Computed values

r²SCAN run on LaCeMg2Hg4 [R-3m] finished: N(EF) with SOC = 0.52 per eV per atom
r²SCAN run on Y2Ni3ZnSn4 [P-4m2] finished: N(EF) with SOC = 0.36 per eV per atom
r²SCAN run on Ta3Ru2Pt [Pmma] finished: N(EF) with SOC = 0.74 per eV per atom, binding energy per atom relative to free atoms (SOC included) = 7.08 eV atom⁻¹
r²SCAN run on Ni7InSb2 [I4/mmm] finished: N(EF) with SOC = 0.48 per eV per atom
r²SCAN run on Hf2V4Cu3C3 [C2/c] finished: N(EF) with SOC = 0.68 per eV per atom, binding energy per atom relative to free atoms (SOC included) = 5.90 eV atom⁻¹
r²SCAN run on SrPdSn4 [Cmcm] finished: N(EF) with SOC = 0.45 per eV per atom
r²SCAN run on MgNbNiIr [F-43m] finished: N(EF) with SOC = 0.10 per eV per atom, binding energy per atom relative to free atoms (SOC included) = 5.14 eV atom⁻¹
r²SCAN+rVV10 run on RhTe2S6 [C2/m] finished: N(EF) with SOC = 0.16 per eV per atom
r²SCAN run on SrAu [P2_1/m] finished: N(EF) with SOC = 0.51 per eV per atom
r²SCAN run on La2Ir4GeP3 [P-4m2] finished: N(EF) with SOC = 0.49 per eV per atom
r²SCAN run on LiPuIr [P4/nmm] finished: N(EF) with SOC = 0.88 per eV per atom
r²SCAN run on Cu8TeS4 [Cm] finished: N(EF) with SOC = 0.41 per eV per atom